{"compound": "Cu2GaPd5", "space_group": "Pbam", "method": "DFT-r2SCAN", "plasma frequency [eV]": 4.27, "rms Fermi velocity [×10⁵ m/s]": 6.23, "resistivity times mean free path [×10⁻¹⁶ Ω m²]": 17.8, "lowest plasma frequency [eV]": 3.92, "highest plasma frequency [eV]": 4.87, "resistivity times mean free path along best axis [×10⁻¹⁶ Ω m²]": 13.5}
{"compound": "NbW8", "space_group": "I4/mmm", "method": "DFT-PBEsol", "bulk modulus [GPa]": 306}
{"compound": "OSiTi3", "space_group": "Cmcm", "system": "(130) surface, Si-terminated, with Ti beneath", "method": "DFT-r2SCAN", "tensile surface stress averaged over directions [N/m]": 2.4}
{"compound": "Co2VZn", "space_group": "P4/mmm", "method": "DFT-r2SCAN", "log moment slope with log volume": 1.68, "hydrostatic bulk modulus [GPa]": 175}
{"compound": "RhScZr2", "space_group": "I4/mmm", "method": "DFT-r2SCAN", "absorption of a small sphere in water (400 to 700 nm) [μm²/μm³]": 17, "absorption of a small sphere in water (700 to 1350 nm) [μm²/μm³]": 5.0}
{"compound": "double perovskite Ba2MgO6U", "system": "+3% isotropic strain within the (111) plane", "method": "DFT-HSE06", "calculated band gap [eV]": 3.86}
{"compound": "Au2Ge2U", "space_group": "I4/mmm", "method": "DFT (LDA)", "remark": "not the ground state", "density of states within about 0.2 eV of the Fermi level [states/eV per atom]": 1.909, "spin polarisation near the Fermi level [%]": 81.59, "largest spin moment on one atom [μB]": 2.326}
{"compound": "Ca2Fe2As2N", "space_group": "C2/m", "method": "DFT-r2SCAN", "elastic constant (C11) [GPa]": 146, "elastic constant (C12) [GPa]": 34.4, "elastic constant (C13) [GPa]": 40.0, "elastic constant (C22) [GPa]": 133, "elastic constant (C23) [GPa]": 50.2, "elastic constant (C33) [GPa]": 103}
{"compound": "Rb3IO5", "space_group": "Cmcm", "system": "electrons", "method": "HSE06 + spin-orbit coupling", "highest power factor over relaxation time (300 K) [×10¹⁰ W/(m K² s)]": 3.0, "highest power factor over relaxation time (600 K) [×10¹⁰ W/(m K² s)]": 8.1, "highest power factor over relaxation time (900 K) [×10¹⁰ W/(m K² s)]": 14}
{"compound": "N2TaY", "space_group": "P63/mmc", "method": "DFT-HSE06", "lowest optical phonon at the zone centre (negative if imaginary) [cm⁻¹]": 99.82}
{"compound": "Ce3N6Re2", "space_group": "I4/mmm", "method": "DFT-r2SCAN", "calculated band gap [eV]": 0.00}
{"compound": "Au2F6O2", "space_group": "P-1", "method": "r2SCAN+rVV10", "largest atomic moment [μB]": 0.57, "magnetisation [T]": 0.00, "lead of parallel spins over the best other order [meV per magnetic atom]": -21}
{"compound": "FrGd2F7", "space_group": "Cmmm", "method": "r2SCAN shifted to the HSE06 gap", "refractive index at long wavelengths": 1.50, "electronic permittivity": 2.25, "refractive index at 589 nm": 1.51, "birefringence at long wavelengths": 0.011, "birefringence at 589 nm": 0.011, "Abbe number": 96}
{"compound": "bilayer Li2WS4", "method": "r2SCAN+rVV10", "remark": "this method failed a lab check: work of separation", "work of separation [J/m²]": 0.145}
{"compound": "scheelite LuNbO4", "space_group": "I41/a", "system": "(101) surface, ending in O over Lu, from the bulk band edges", "method": "DFT-HSE06", "surface electron affinity [eV]": 1.35}
{"compound": "Cl8KPu3", "space_group": "Pm-3m", "method": "r2SCAN+rVV10", "site moments (Pu) [μB]": 5.32}